Simulation summary

| Crystal | Space group | Theory | Result |
|---|---|---|---|
| InGaAsSb | C2/m, no. 12 | PBE | volume of the unit cell 194.1 Å³; number of atoms in the cell 8 |
| ZnRuMnV | F-43m, no. 216 | r2SCAN | volume of the unit cell (16 atoms) 213.6 Å³ |